revPBE gives O4TaV (Cmmm) (remark: other calculations of this phase find no net moment) a net moment of 2.00 μB/formula unit. r2SCANh predicts that Li2NiO2F (C2/m) has a net moment of 0.00 μB/formula unit. DFT (PBEsol) gives Cl6RbRe (R-3) a net moment of 2.0 μB/formula unit. DFT (r2SCAN) predicts that Na4Ir3O8 (P4132) (remark: the magnetic order is undecided) has a net moment of 0.00 μB/formula unit. DFT (r2SCAN) predicts that C2K2Pd (P63/mmc) has a net moment of 0.00 μB/formula unit. r2SCAN+rVV10 gives NbO3Sc (Pca21) a net moment of 0.00 μB/formula unit. DFT (r2SCAN) predicts that Fe2B7 (Pbam) (remark: the magnetic order is undecided) has a net moment of 0.00 μB/formula unit. r2SCAN-L gives Ca2F2FeO2 (I4/mmm) (remark: another spin order may be lower) a net moment of 3.24 μB/formula unit.